DFT results

PBE+U gives MnO in R-3m a net moment of 0.00 μB/formula unit.